Simulation summary

## La3Rh2Cu2Ge2Si2 [Immm]
r²SCAN results
real dielectric function ε1(633 nm): 2.1
imaginary part of the relative permittivity at 633 nm: 14

## DyNi4P2 [P42/mnm]
r²SCAN results
real dielectric function ε1(633 nm): -3.1
imaginary part of the relative permittivity at 633 nm: 14

## Sc2Ni4Pd2B [P4/mmm]
r²SCAN results
real dielectric function ε1(633 nm): -0.29
imaginary part of the relative permittivity at 633 nm: 29

## ScZr2Si2 [P4/mbm]
r²SCAN results
real dielectric function ε1(633 nm): 7.6
imaginary part of the relative permittivity at 633 nm: 21

## SrIr2As2 [I4/mmm]
r²SCAN results
real dielectric function ε1(633 nm): 5.2
imaginary part of the relative permittivity at 633 nm: 13

## CaNi2As2 [P4/nmm]
r²SCAN results
real dielectric function ε1(633 nm): -5.2
imaginary part of the relative permittivity at 633 nm: 9.0

## MgZn3Al2 [C2/c]
r²SCAN results
real dielectric function ε1(633 nm): -28
imaginary part of the relative permittivity at 633 nm: 23

## Nb5S2 [C2/c]
r²SCAN results
real dielectric function ε1(633 nm): 2.6
imaginary part of the relative permittivity at 633 nm: 28

## AuSi [C2/m]
r²SCAN results
real dielectric function ε1(633 nm): 17
imaginary part of the relative permittivity at 633 nm: 27

## Y4Ru3Pd [P4/mmm]
r²SCAN results
real dielectric function ε1(633 nm): -3.7
imaginary part of the relative permittivity at 633 nm: 12

## Ca2NiIr2 [Immm]
r²SCAN results
real dielectric function ε1(633 nm): -1.6
imaginary part of the relative permittivity at 633 nm: 12

## YIrAs [I41md]
r²SCAN results
real dielectric function ε1(633 nm): 3.7
imaginary part of the relative permittivity at 633 nm: 14

## Sr2RuRh3Si4 [P-4m2]
r²SCAN results
real dielectric function ε1(633 nm): 1.9
imaginary part of the relative permittivity at 633 nm: 15

## Ag2HgSnTe2S2 [Fmm2]
r²SCAN+rVV10 results
real dielectric function ε1(633 nm): 9.1
imaginary part of the relative permittivity at 633 nm: 6.1

## W2Rh9Ga [P4/mmm]
r²SCAN results
real dielectric function ε1(633 nm): 9.4
imaginary part of the relative permittivity at 633 nm: 45

## CaNiZnGe2 [I-4m2]
r²SCAN results
real dielectric function ε1(633 nm): 4.8
imaginary part of the relative permittivity at 633 nm: 11

## SrAg10In2 [Fmmm]
r²SCAN results
real dielectric function ε1(633 nm): -19
imaginary part of the relative permittivity at 633 nm: 10

## Ga3Ge [Fm-3m]
r²SCAN results
real dielectric function ε1(633 nm): -67
imaginary part of the relative permittivity at 633 nm: 23

## Hf3ZrAu2 [P4mm]
r²SCAN results
real dielectric function ε1(633 nm): 4.0
imaginary part of the relative permittivity at 633 nm: 20

## Ni5Zn2Sn [I4/mmm]
r²SCAN results
real dielectric function ε1(633 nm): -8.4
imaginary part of the relative permittivity at 633 nm: 14

## NiPdPtCu [P4mm]
r²SCAN results
real dielectric function ε1(633 nm): -14
imaginary part of the relative permittivity at 633 nm: 19

## Ca3AgGa3Sn2 [P-62m]
r²SCAN results
real dielectric function ε1(633 nm): -9.4
imaginary part of the relative permittivity at 633 nm: 33

## Sr3Au2Sb2 [C2/m]
r²SCAN+rVV10 results
real dielectric function ε1(633 nm): 5.7
imaginary part of the relative permittivity at 633 nm: 7.1

## La5AsS4 [I4/mmm]
r²SCAN+rVV10 results
real dielectric function ε1(633 nm): -0.10
imaginary part of the relative permittivity at 633 nm: 2.5

## CaHf2Pt2 [I4/mmm]
r²SCAN results
real dielectric function ε1(633 nm): -1.8
imaginary part of the relative permittivity at 633 nm: 11

## Sc2HfSb3 [I4/mmm]
r²SCAN+rVV10 results
real dielectric function ε1(633 nm): 9.0
imaginary part of the relative permittivity at 633 nm: 13

## HfZr3As2P2 [P3m1]
r²SCAN results
real dielectric function ε1(633 nm): 3.5
imaginary part of the relative permittivity at 633 nm: 17

## Ni5GeAs2 [Immm]
r²SCAN results
real dielectric function ε1(633 nm): -6.6
imaginary part of the relative permittivity at 633 nm: 18

## Ba4AlAs4 [P42/nmc]
r²SCAN+rVV10 results
real dielectric function ε1(633 nm): 7.3
imaginary part of the relative permittivity at 633 nm: 4.2

## La3Pt4Cu2 [C2/m]
r²SCAN results
real dielectric function ε1(633 nm): 10
imaginary part of the relative permittivity at 633 nm: 18

## DyAsS [Pnma]
r²SCAN results
real dielectric function ε1(633 nm): 0.16
imaginary part of the relative permittivity at 633 nm: 17

## MgPt6Cu [Fm-3m]
r²SCAN results
real dielectric function ε1(633 nm): -18
imaginary part of the relative permittivity at 633 nm: 21